First-principles data

1. Ag2ZnSiO4 (Pc): DFT (PBEsol) unit cell volume (16 atoms) 204.6 Å³, volume per atom 12.79 Å³
2. TiVSi4 (P21/m): DFT (PBEsol) cell volume (Z = 2) 159.8 Å³